First-principles data

Q: What does r2SCAN meta-GGA give for Zr4AsSe5 in C2/m (+1.2% biaxial strain in the (001) plane)?
A: The distance from zirconium to the furthest atom in its first coordination sphere is 2.795 Å and the out-of-plane strain normal to (001) is -0.797 %.